Calculated properties

InBr2I (P63/mmc) / r²SCAN (remark: doubtful: it relaxed to a cell whose proportions differ from the given one's by over 8%) / formation energy -0.52 eV per atom
cadmium tetraphosphide (No. 14), free holes / r²SCAN + spin-orbit coupling (remark: The undoped crystal's own electrons and holes change the coefficient by 10 μV/K or more up to 10¹⁹ per cm³ at 900 K, and the second set's often at heavier doping and lower temperature too. Those values hang on the gap, and on giving electrons and holes the same relaxation time. r2SCAN usually makes a gap too narrow. HSE06 gives these bands a gap of 1.03 eV) / highest power factor over relaxation time (with a coefficient of at least 100 microvolt per K, 300 K) 3.4 ×10¹⁰ W/(m K² s)
Cd2Si2AsP3 (No. 5) / r²SCAN / highest mode slope 8.9 cm-1/GPa / highest mode Gruneisen parameter 1.49 / least Gruneisen parameter of modes from 50 cm-1 -1.3 / bulk modulus 79 GPa
C2/m BaBiO3(111) on F-43m SiC(110) / r²SCAN+rVV10 with HSE06 band edges / valence offset (film less substrate) 0.58 eV / conduction offset (film less substrate) -1.05 eV